Calculated properties

Sc-Ag-Zn compound ScAg<sub>2</sub>Zn (space group #119); r2SCAN meta-GGA; interband ε<sub>2</sub> at 0.5 eV: 56; interband ε<sub>2</sub> at 0.75 eV: 37; interband ε<sub>2</sub> at 1 eV: 34; interband ε<sub>2</sub> at 1.25 eV: 23; interband ε<sub>2</sub> at 1.5 eV: 16; interband ε<sub>2</sub> at 2 eV: 11
Ba<sub>2</sub>Zn<sub>2</sub>AsPO (space group #8); r2SCAN meta-GGA; stiffness matrix element C<sub>44</sub>: 32.0 GPa; stiffness matrix element C<sub>55</sub>: 36.2 GPa; stiffness matrix element C<sub>66</sub>: 31.3 GPa; stiffness matrix element C<sub>15</sub>: 1.5 GPa; stiffness matrix element C<sub>25</sub>: 10.9 GPa; stiffness matrix element C<sub>35</sub>: -0.8 GPa
a-Ge<sub>28</sub>Se<sub>39</sub>S<sub>33</sub> (at.%); r2SCAN with HSE06's shift (remark: a learned potential made the glass; this method failed a lab check: Tauc gap, between like materials); computed Tauc bandgap E<sub>g</sub>: 2.012 eV
zirconium platinum gallium antimonide (Zr<sub>2</sub>Pt<sub>2</sub>GaSb) (space group #122), N<sub>Sb</sub>; DD-RSH-CAM; trap level E<sub>t</sub> − E<sub>v</sub> (3-/4-): 1.20 eV; trap depth E<sub>c</sub> − E<sub>t</sub> (3-/4-): 0.02 eV
manganese rhodium arsenide (MnRhAs) (space group #186); PET-OMat-S (machine-learned potential); elastic stiffness constant C<sub>44</sub>: 28.73 GPa; Poisson's ratio (Hill): 0.400; polycrystalline longitudinal sound velocity: 4.273 km s⁻¹; polycrystalline shear wave velocity: 1.742 km s⁻¹; θ<sub>D</sub> from elastic constants: 235.8 K
indium arsenide (110) (F-43m) with a pentatantalum trisilicide (110) (I4/mcm) overlayer; r2SCAN+rVV10 (remark: this method failed a lab check: work of separation); work of separation per unit area: 2.37 J m⁻²
ZrTi3Pd2 (space group P4mm); r2SCAN meta-GGA; average Bader charge of Zr: 0.52 e; average Bader charge of Ti: 0.86 e; average Bader charge of Pd: -1.47 e
Fm-3m Cu(100) on Fm-3m TbN(100); r2SCAN+rVV10; shortest film–substrate distance: 2.05 Å; interface dipole Δ: 1.78 eV
K2PdCl4 (space group P4/mmm), (111) surface, ending in Cl over K2PdCl2; r2SCAN+rVV10; scalar surface stress ½ Tr f (positive if tensile): 0.1 N/m
ordered Mg<sub>0.5</sub>Zn<sub>0.5</sub>S (space group #8); r2SCAN meta-GGA; stiffness matrix element C<sub>44</sub>: 32.5 GPa; stiffness matrix element C<sub>55</sub>: 28.7 GPa; stiffness matrix element C<sub>66</sub>: 19.3 GPa; stiffness matrix element C<sub>15</sub>: 3.7 GPa; stiffness matrix element C<sub>25</sub>: 9.1 GPa; stiffness matrix element C<sub>35</sub>: -12.3 GPa
La<sub>3</sub>AsO<sub>7</sub> (space group #63); r2SCAN shifted to the HSE06 gap; refractive index n along [100] at λ = 589 nm: 2.02; index of refraction along b at a wavelength of 589 nm: 2.05; refractive index at 589 nm for light polarized along c: 2.07
barium copper oxide (BaCu<sub>2</sub>O<sub>4</sub>) (space group #88); r2SCAN meta-GGA; unit-cell parameter a: 6.271 Å; c: 9.491 Å; crystal density: 5.845 g/cm³; mean nearest-neighbour distance: 1.962 Å
Cd2AsI (space group I-42d), temperature: 300; r2SCAN+rVV10; lattice contribution to the c-axis thermal conductivity at room temperature from Boltzmann transport theory at the r2SCAN level: 0.70 W/m·K
TaRu (101) (P4/mmm) with a Pt<sub>3</sub>Ge (112) (I4/mcm) overlayer; r2SCAN+rVV10; work of separation per unit area: 4.58 J m⁻²; shortest film–substrate distance: 2.59 Å; work function of Pt<sub>3</sub>Ge minus that of TaRu: 0.49 eV
MnFe3 (space group P4/mmm); r2SCAN meta-GGA; mean energy for a set of vacant lattice sites: 1.78 eV
Mn4VO10 (space group P42/mnm), double counting: following, kelvin: 600; PBEsol+DMFT at 600 K; smaller of the magnetic-ion shares of the valence and conduction band edge states in DMFT, taken as 0 when no gap exists or a wide band sets it: 59 %
KPF<sub>6</sub>(11-20) surface (space group #148), t<sub>film</sub> = 11.0 Å; r2SCAN+D3(BJ)-ATM; computed minimum vertical band gap: 8.584 eV
yttrium aluminum chromium oxide (Y<sub>2</sub>AlCrO<sub>6</sub>) (space group #14); r2SCAN+U; bulk modulus K: 209 GPa
Fe-Co compound Fe<sub>5</sub>Co<sub>3</sub> (space group #12); r2SCAN meta-GGA; shortest Fe–Co distance: 2.44 Å
Ti-Nb-Fe compound TiNbFe<sub>2</sub> (space group #123); r2SCAN meta-GGA; ⟨ε<sub>2</sub>^inter⟩ (800–2500 nm): 31
AlTa<sub>3</sub>(PO<sub>4</sub>)<sub>6</sub> (space group #146); HSE06 hybrid DFT; computed direct band gap: 5.40 eV; bandgap calculated with spin–orbit coupling (SOC): 5.30 eV; computed SOC-corrected minimum direct gap: 5.33 eV
Ag2ZnSnTe4 (space group I-4); r2SCAN+rVV10; Ag phonon band center: 80 cm-1; Zn phonon band center: 136 cm-1; Sn phonon band center: 129 cm-1; Te phonon band center: 109 cm-1
Al3P2As (space group P-4m2), neutral Al vacancy (site 4 of 4), 48-atom cell, from the pure elements; HSE06 hybrid DFT (remark: doubtful: it includes the strain energy of another functional's geometry); defect formation energy: 4.70 eV
NaSr3Cl7 (space group Cmcm); r2SCAN+rVV10; m*<sub>DOS</sub> (electrons): 0.45 mₑ; N<sub>C</sub> (300 K): 7.6e+18 cm^-3; energy difference between the first and second conduction bands: 0.63 eV; effective mass (holes): 1.7 mₑ; hole density-of-states effective mass: 7.4 mₑ; effective density of states for holes at room temperature: 5.1e+20 cm^-3
ScTaBC (space group Cmcm); r2SCAN meta-GGA; cell volume per atom: 12.3 A^3/atom
C<sub>8</sub>H<sub>12</sub>ClN<sub>3</sub>O (space group #2); HSE06 hybrid DFT; computed E<sub>g</sub>: 4.65 eV
Ga2SbAs (space group I-42d), (101) surface, ending in half a plane of Sb over Ga; r2SCAN+rVV10; average surface energy of the two slab faces: 0.94 J m⁻²; mean surface stress (f<sub>xx</sub> + f<sub>yy</sub>)/2 (tension positive): 1.3 N/m
aluminum/gallium antimonide (110); r2SCAN with HSE06 band edges (remark: this method failed a lab check: a barrier's change between two contacts on one III–V crystal; this method failed a lab check: a barrier's change between two nitrides or other such compounds on Si or Ge); n-type barrier height: 0.383 eV; p-type barrier height: 0.155 eV [experiment: Al on GaSb: Schottky barrier for electrons 0.6 eV (300 K, n-type; average where reported values spread)]
zinc tin phosphide (ZnSnP<sub>2</sub>) (space group #122), temperature: 300, grain: 20; Boltzmann equation in PET-MAD, on a structure that the potential relaxed and DFT didn't; orientationally averaged lattice thermal conductivity κ<sub>lat</sub> with grain-boundary scattering (d = 20 nm, T = 300 K, ML potential, BTE): 4.10 W/m·K
C1b MgAgAs; r2SCAN meta-GGA; number of electrons in occupied 4d states per Ag atom: 9.9; DOS-weighted average of E − E<sub>F</sub> over occupied Ag 4d states: -4.89 eV; number of electrons in occupied 4s states per As atom: 1.8; DOS-weighted average of E − E<sub>F</sub> over occupied As 4s states: -11.43 eV; number of electrons in occupied 4p states per As atom: 4.8; DOS-weighted average of E − E<sub>F</sub> over occupied As 4p states: -3.24 eV
AgMnO3 (space group P4/mbm); r2SCAN+U; shortest Mn–O distance: 1.81 Å; shortest Ag–O distance: 2.21 Å
yttrium aluminum sulfide (Y<sub>9</sub>Al<sub>5</sub>S<sub>21</sub>) (space group #146); r2SCAN meta-GGA; stiffness matrix element C<sub>15</sub>: 0.1 GPa